α-FeSO4 in Cmcm by r2SCAN+U shifted to the HSE06 gap → long-wavelength refractive index 1.70, ε_inf 2.89, refractive index at 589 nm 1.72, long-wavelength refractive-index anisotropy 0.015, optical birefringence at 589 nm 0.015, constringence 54
Lu₃BiO₄Br₄ in I4mm, No. 107 by rVV10 → compression modulus 42 GPa
LuYO₂(O₂) in Cm, No. 8, 600 K by DFT-r2SCAN → lattice thermal conductivity along the a axis 8.1 W/m·K, lattice thermal conductivity along [010] 7.6 W/m·K, lattice thermal conductivity along the c axis 5.7 W/m·K
Sc₃NiAu₂ in P4/mmm, No. 123 by r2SCAN+SOC → mean density of states in a window of roughly ±0.4 eV centred on EF 0.696 states/eV per atom
SrBi₂O₄ in C2/c, No. 15, (110) face by r2SCAN+rVV10 → surface formation energy 0.46 J m-2
Sc₃Zn₂In₃ in P6̄2m, No. 189 by DFT-r2SCAN → reflectivity for light of wavelength 450 nm 44 %, reflectivity for light of wavelength 550 nm 54 %, reflectivity for light of wavelength 633 nm 54 %, reflectivity for light of wavelength 650 nm 54 %
KNa₂Ni₂O₄ in P2₁/c, No. 14 by r2SCAN+U → shear modulus of elasticity 27.8 GPa, tensile modulus 72.4 GPa, lateral contraction ratio ν 0.30, ρ_calc 3.55 g cm⁻³, bulk modulus 55.8 GPa, universal elastic anisotropy index 2.2
V₅WAl₂ in Pbam, No. 55 by DFT-r2SCAN → mean V Bader volume 12.7 Å³, mean W Bader volume 22.1 Å³, mean Al Bader volume 13.2 Å³
delafossite PtCoO₂(0001)/rhombohedral MgTiO₃(0001) interface, fit 3 by r2SCAN+rVV10 with HSE06 band edges (remark: this method failed a lab check: a barrier's change between two metals on one substrate) → electron barrier height 0.560 eV, hole barrier height 4.71 eV
Sr₃Cu₂Sc₂O₅Se₂ in I4/mmm, No. 139 by r2SCAN shifted to the HSE06 gap → refractive index at 589 nm (E ⊥ c) 2.40, nc(589 nm) 2.35
iron(II) molybdate in P2/c, No. 13 by r2SCAN+U → relative change in magnetic moment per unit volumetric strain, (dM/M)/(dV/V) 0.06, bulk modulus 147 GPa
potassium dithiomolybdate in C2/c, No. 15, 300 K by r2SCAN+rVV10 → ω at 50% κph accumulation 41 cm^-1, ω at 90% κph accumulation 110 cm^-1
BaAuIn₂Si in I4mm, No. 107 by DFT-r2SCAN → absorptive part of the interband relative permittivity at 3 eV 16, absorptive part of the interband relative permittivity at 5 eV 5.1
VCrMnGa in F4̄3m, No. 216 by DFT-r2SCAN → shear modulus of elasticity 104 GPa, tensile modulus 246 GPa, lateral contraction ratio ν 0.19, ρ_calc 7.27 g cm⁻³, bulk modulus 131 GPa, universal elastic anisotropy index 0.37
In₄(P₂S₆)₃ in P2₁/c, No. 14 by r2SCAN+rVV10 → mean In Bader volume 15.6 Å³, mean P Bader volume 10.7 Å³, mean S Bader volume 27.9 Å³
Ba₃Au₂Sn₇ in Cmmm, No. 65 by DFT-r2SCAN → lightness (L*) 81, color coordinate a* 1, CIELAB b* 6, C* value in CIELAB color space 6
CoNi₅Al in I4mm, No. 107 by DFT-PBEsol → ΔEf -0.14 eV atom⁻¹
Zr₂S in Pnnm, No. 58 by G0W0@r2SCAN → excited-electron lifetime at 2 eV from one-shot GW 6.9 fs, λ_IMFP of electrons at an energy of 2 eV (G0W0) 1.8 nm, λ_IMFP of electrons at an energy of 5 eV (G0W0) 0.3 nm, τh at 2 eV (G₀W₀) 3.1 fs, G0W0 hole inelastic mean free path at 2 eV 0.5 nm
hexagonal antiperovskite Ba₃SbN in P6₃/mmc, No. 194 by r2SCAN+rVV10 → relative change in cell parameter a (%) for a relative volume change of 1% 0.35, percentage lattice strain Δc/c at 1% volume dilatation 0.29
Y₃SeBr₇ in P3m1, No. 156 by r2SCAN+rVV10 → ΔEf -2.12 eV atom⁻¹
Mg₂AuIn in Fm3̄m, No. 225 by r2SCAN-L (remark: doubtful) → ⟨vF⟩ 13.26 10⁵ m/s
Y₃Pd₄As₄ in Immm, No. 71 by PET-OMat-S (machine-learned potential) → lowest q = 0 optical phonon frequency ν_opt (minus sign if imaginary) -55.26 cm^-1
Ti₄Ru₃ in R3̄, No. 148 by PET-OMat-S (machine-learned potential) (remark: without LO-TO splitting) → highest phonon wavenumber at q = 0 (without LO–TO splitting) 317 cm^-1
Cs₂NaTiF₆ in C2/m, No. 12 by r2SCAN+U → total magnetic moment per atom 0.10 μB/atom